Calculated properties

Calculations on Mo3Mn (space group #65) with PBEsol yield a Poisson's ratio (Hill average) of 0.311, a longitudinal speed of sound in a polycrystal of 6.431 km/s, a transverse speed of sound in a polycrystal of 3.371 km/s and an elastic Debye temperature of 462.4 K.